First-principles data

O5 P1 Rb1 V1 (P2_12_12_1) (at 600 K) was studied in r2SCAN+U, where its thermal-conductivity-weighted median phonon group velocity equals 2.1 km s⁻¹.
Zinc on the calcium site in Ca3 O12 Te2 Zn3 (Ia-3d) was studied in DD-RSH-CAM, where its ε(2+/1+) − Ev equals 1.10 eV, its Ec − ε(2+/1+) equals 4.92 eV, its ε(1+/0) − Ev equals 1.71 eV and its donor ionization energy (1+/0) equals 4.30 eV.
Within TM, Cu2 Na1 Se4 V1 (P-42m) (remark: doubtful) is found to have a CBM effective mass of 1.65 m₀.
Within HSE, Co2Se2BrCl (Pmm2) is found to have a calculated energy band gap of 0.49 eV.
O6 Sc2 Si1 Sr1 (P2_1/c) was studied in r²SCAN, where its net spin moment equals 0.00 μ_B/atom.
Within PET-OMat-S (machine-learned potential), B3 In1 P1 Sb3 (Pmm2) is found to have a frequency of the lowest Γ-point optical mode (negative values denote imaginary frequencies) of 31.71 cm^-1.
Within HSE06 + SOC, mobile electrons in Be1 Cd1 Se2 (Cm) is found to have a largest ratio of power factor to scattering time at 300 K of 1.7 ×10¹⁰ W/(m K² s), a largest ratio of power factor to scattering time at 600 K of 4.6 ×10¹⁰ W/(m K² s) and a largest ratio of power factor to scattering time at 900 K of 8.2 ×10¹⁰ W/(m K² s).
Na2SrCeF8 (I-4m2) was studied in HSE, where its calculated Eg^dir equals 4.76 eV, its calculated band gap with SOC equals 4.60 eV and its calculated minimum vertical band gap in the presence of SOC equals 4.61 eV.